Computed values

[DFT-r2SCAN] InNi₄Ti₃ [P4/mmm]: compression modulus = 162 GPa